Computed values

C32H30S2 (P-1)
functional: r²SCAN+rVV10
electric field gradient V_zz at S: -25.2 ×10²¹ V/m²
S quadrupolar asymmetry parameter η_Q: 0.64
S NQCC (absolute value): 42.3 MHz
position of the highest-frequency peak in the sulfur NQR spectrum: 22.5 MHz

Sc2Au8Al (Immm)
functional: DFT (r2SCAN)
electric field gradient V_zz at Sc: -2.03 ×10²¹ V/m²
Sc quadrupolar asymmetry parameter η_Q: 0.53
Sc NQCC (absolute value): 10.8 MHz
position of the highest-frequency peak in the scandium NQR spectrum: 2.24 MHz
electric field gradient V_zz at Al: 3.74 ×10²¹ V/m²
Al quadrupolar asymmetry parameter η_Q: 0.27

TiMnIrAl (I-4m2)
functional: DFT (r2SCAN)
electric field gradient V_zz at Al: -0.39 ×10²¹ V/m²
Al quadrupolar asymmetry parameter η_Q: 0.20
Al NQCC (absolute value): 1.37 MHz
position of the highest-frequency peak in the aluminum NQR spectrum: 0.408 MHz

CaMnP2O7 (P21/c)
functional: r²SCAN+U
electric field gradient V_zz at Ca: -1.08 ×10²¹ V/m²
Ca quadrupolar asymmetry parameter η_Q: 0.47
Ca NQCC (absolute value): 1.06 MHz
position of the highest-frequency peak in the calcium NQR spectrum: 0.223 MHz
electric field gradient V_zz at Mn: 5.86 ×10²¹ V/m²
Mn quadrupolar asymmetry parameter η_Q: 0.37

C6H15ClN2S (P-1)
functional: r²SCAN+rVV10
electric field gradient V_zz at S: -18.4 ×10²¹ V/m²
S quadrupolar asymmetry parameter η_Q: 0.98
S NQCC (absolute value): 30.9 MHz
position of the highest-frequency peak in the sulfur NQR spectrum: 17.8 MHz
electric field gradient V_zz at Cl: 2.58 ×10²¹ V/m²
Cl quadrupolar asymmetry parameter η_Q: 0.86

HfZrAs (P-62m)
functional: DFT (r2SCAN)
electric field gradient V_zz at Hf: -2.31 ×10²¹ V/m²
Hf quadrupolar asymmetry parameter η_Q: 0.34
Hf NQCC (absolute value): 188 MHz
position of the highest-frequency peak in the hafnium NQR spectrum: 39.8 MHz
electric field gradient V_zz at Zr: -5.14 ×10²¹ V/m²
Zr quadrupolar asymmetry parameter η_Q: 0.44

FeRu5Al6 (Immm)
functional: DFT (r2SCAN)
electric field gradient V_zz at Fe: 3.11 ×10²¹ V/m²
Fe quadrupolar asymmetry parameter η_Q: 0.71

Mg2IrGe2 (P4/mbm)
functional: DFT (r2SCAN)
electric field gradient V_zz at Mg: -0.27 ×10²¹ V/m²
Mg NQCC (absolute value): 1.32 MHz
position of the highest-frequency peak in the magnesium NQR spectrum: 0.392 MHz
electric field gradient V_zz at Ge: -8.94 ×10²¹ V/m²
Ge quadrupolar asymmetry parameter η_Q: 0.70

Rh2MoIn (P4/mmm)
functional: DFT (r2SCAN)
electric field gradient V_zz at Rh: 2.96 ×10²¹ V/m²
Rh quadrupolar asymmetry parameter η_Q: 0.00
electric field gradient V_zz at Mo: 2.70 ×10²¹ V/m²
Mo quadrupolar asymmetry parameter η_Q: 0.00
Mo NQCC (absolute value): 1.44 MHz
position of the highest-frequency peak in the molybdenum NQR spectrum: 0.431 MHz

C16H22N8NiO10 (P-1)
functional: r²SCAN+rVV10
electric field gradient V_zz at Ni: 1.69 ×10²¹ V/m²
Ni quadrupolar asymmetry parameter η_Q: 0.36
Ni NQCC (absolute value): 6.61 MHz
position of the highest-frequency peak in the nickel NQR spectrum: 3.38 MHz

YSc2InC (P4/mmm)
functional: DFT (r2SCAN)
electric field gradient V_zz at Y: -18.4 ×10²¹ V/m²
Y quadrupolar asymmetry parameter η_Q: 0.00
electric field gradient V_zz at Sc: -10.7 ×10²¹ V/m²
Sc quadrupolar asymmetry parameter η_Q: 0.02
Sc NQCC (absolute value): 56.9 MHz
position of the highest-frequency peak in the scandium NQR spectrum: 12.2 MHz

Na2MgHfS4 (P2/m)
functional: DFT (r2SCAN)
electric field gradient V_zz at Mg: 0.62 ×10²¹ V/m²
Mg quadrupolar asymmetry parameter η_Q: 0.11
Mg NQCC (absolute value): 3.00 MHz
position of the highest-frequency peak in the magnesium NQR spectrum: 0.899 MHz
electric field gradient V_zz at Hf: -13.7 ×10²¹ V/m²
Hf quadrupolar asymmetry parameter η_Q: 0.13

Rb3Cd2ZnF9 (P-3m1)
functional: DFT (r2SCAN)
electric field gradient V_zz at Cd: -0.37 ×10²¹ V/m²
Cd quadrupolar asymmetry parameter η_Q: 0.00
electric field gradient V_zz at Zn: 0.26 ×10²¹ V/m²
Zn quadrupolar asymmetry parameter η_Q: 0.00
Zn NQCC (absolute value): 0.766 MHz
position of the highest-frequency peak in the zinc NQR spectrum: 0.230 MHz

Tl2NpO2F4 (C2/m)
functional: r²SCAN+U
electric field gradient V_zz at F: 4.63 ×10²¹ V/m²
F quadrupolar asymmetry parameter η_Q: 0.89

Hf2TiNbO (P4/mmm)
functional: DFT (r2SCAN)
electric field gradient V_zz at O: -1.56 ×10²¹ V/m²
O quadrupolar asymmetry parameter η_Q: 0.00
O NQCC (absolute value): 0.965 MHz
position of the highest-frequency peak in the oxygen NQR spectrum: 0.289 MHz

C16H30N4O2S2 (P-1)
functional: r²SCAN+rVV10
electric field gradient V_zz at O: -15.1 ×10²¹ V/m²
O quadrupolar asymmetry parameter η_Q: 0.26
O NQCC (absolute value): 9.33 MHz
position of the highest-frequency peak in the oxygen NQR spectrum: 2.76 MHz
electric field gradient V_zz at S: -19.9 ×10²¹ V/m²
S quadrupolar asymmetry parameter η_Q: 0.99